Calculated properties

With r2SCAN meta-GGA, we obtain for Ag2GaAlS4 in I-4 (remark: signs depend on the cell's orientation) a lattice contribution to the linear electro-optic coefficient r41 of -1.29 pm/V, a lattice contribution to the linear electro-optic coefficient r63 of -1.32 pm/V, a lattice contribution to the linear electro-optic coefficient r51 of -0.06 pm/V and a lattice contribution to the linear electro-optic coefficient r13 of -0.04 pm/V. With r2SCAN meta-GGA, we obtain for rhombohedral Co3La2Sn in R-3m an imaginary part of the interband dielectric function at 3 eV of 16 and an imaginary part of the interband dielectric function at 5 eV of 7.3. Calculations on monoclinic K3NpSb2Se6 in C2/m with r²SCAN+rVV10 yield a net magnetic moment μ of 0.00 μB/atom. With r²SCAN+rVV10, we obtain for rhombohedral LaScTe2 in R-3m a formation enthalpy of -1.55 eV atom⁻¹. Calculations on monoclinic Co2Zn in C2/m with r2SCAN meta-GGA yield a saturation magnetization of 1.12 T and a spin polarization ratio at the Fermi level of -25 %. With HSE06 hybrid DFT, we obtain for tetragonal CdFNaO in P4/mmm a calculated direct gap Eg^dir of 3.34 eV and a bandgap calculated with spin–orbit coupling (SOC) of 1.57 eV. Calculations on a self-trapped electron in L-SbOF in Pnma with r²SCAN+rVV10 yield a trapping energy E_trap of 0.73 eV, a level depth from the CBM (E_CBM − E) of 2.92 eV, a lattice distortion energy of 2.19 eV and a hopping activation energy Ea of 0.48 eV. With r2SCAN meta-GGA, we obtain for MnNi2 in Pnma a Vzz at the Mn nucleus of 0.47 ×10²¹ V/m², an electric field gradient asymmetry η at the manganese nucleus of 0.04, a size of the Mn NMR quadrupolar coupling CQ of 3.72 MHz and a highest NQR transition frequency for Mn of 1.12 MHz. With r2SCAN meta-GGA, we obtain for tetragonal CaHfPt2Ti in I-4m2 an average interband contribution to Im(ε) in the 800–2500 nm range of 31. Calculations on monoclinic Hg2SeSn2Te3 in C2/m with r2SCAN meta-GGA yield an average nearest-neighbor distance at the 6-coordinate Hg site of 3.086 angstrom. Calculations on CuZr2Te4 in Fd-3m with r²SCAN+rVV10 yield a modulus of rigidity of 21.2 GPa, an E of 57.5 GPa, a Poisson's ratio (μ) of 0.36, a mass per unit volume of 6.35 g/cc, a modulus of hydrostatic compression of 66.4 GPa and a universal elastic anisotropy index of 0.00. With SevenNet-l3i5 (machine-learned potential), we obtain for monoclinic La2Li3O6Y in C2/m a G_VRH of 23.82 GPa, a VRH-averaged elastic modulus E of 65.50 GPa, a Voigt-Reuss-Hill Poisson ratio ν_VRH of 0.375, a polycrystalline longitudinal elastic wave velocity vl of 5.537 km/s, an isotropic aggregate VS of 2.476 km/s and a Debye temperature from elastic wave velocities of 322.0 K. With r2SCAN meta-GGA, we obtain for orthorhombic ErGaPd in Pnma a formation enthalpy of -0.96 eV atom⁻¹. Calculations on rubidium sulfide (110) grown on copper tantalum sulfide (110) with r²SCAN+rVV10 yield a work of separation (WoS) of 1.23 J/m2, a shortest interfacial contact distance of 2.18 angstrom and an interface dipole potential step ΔV of -1.40 eV. Calculations on orthorhombic BaPdTe3Y in Cmcm with r²SCAN+rVV10 yield a Vzz at the Ba nucleus of -1.75 ×10²¹ V/m², an electric field gradient asymmetry η at the barium nucleus of 0.51, a size of the Ba NMR quadrupolar coupling CQ of 9.97 MHz, a highest NQR transition frequency for Ba of 5.19 MHz, a Vzz at the Y nucleus of -1.09 ×10²¹ V/m² and an electric field gradient asymmetry η at the yttrium nucleus of 0.71. With r²SCAN+rVV10, we obtain for trigonal CSe2V2 in P-3m1 a L* of 74, an a* (CIELAB colour) of -3, a CIELAB b* of 0.00 and a colour coordinate C* (CIELAB) of 3.